Calculations on the N_i defect in Cd1 Hg2 S1 Te2 (Cmc21) with r²SCAN+rVV10 yield an excess volume of the cell with one added N atom over the pristine cell of 15.4 Å3 and a total magnetic moment of the cell with one extra N atom relative to the pristine cell of 1.12 Bohr magnetons.